Simulation summary

| crystal | space group | method | least pitch of two waveguides at 532 nm [nm] |
|---|---|---|---|
| orthorhombic CaHfO3 | Pnma | MPB, on r2SCAN with the gap of HSE06 | 1001 |